Simulation summary

We ran DFT-HSE06 on Cu2O3Si (P6_3/mmc) and found that its total magnetic moment is 0.00 μB/formula unit.

We ran DFT-r2SCAN on Au2CuPd8 (C2/m) (remark: the magnetic order is undecided) and found that its magnetic moment is 1.84 μB per formula unit.

We ran DFT-PBE on LiSr2Fe2N3 (C2/c) and found that its magnetic moment is 0.00 μB/formula unit.

We ran DFT-r2SCAN on BaCo2N3Nb (P4/nmm) (remark: the magnetic order is undecided) and found that its total magnetic moment per formula unit is 2.85 μB.

When BaPt2Zn3In6 (P6/mmm) is calculated with DFT-r2SCAN, the net moment is 0.00 μB/formula unit.

We ran r²SCAN+U on AsFe2LiO6 (Pmn2_1) and found that its net magnetic moment per formula unit is 0.00 μB.

When Mn2Ni3Cu (P4/mmm) is calculated with DFT (LDA), the magnetic moment is 0.00 μB per formula unit.

We ran DFT-PBEsol on ReHfSe4 (Cmmm) (remark: another spin order may be lower) and found that its net magnetic moment is 0.92 μB/formula unit.